At the r2SCAN+rVV10 level, SrTiN2(001)/AlSb(100) shows an interface dipole of -2.92 eV.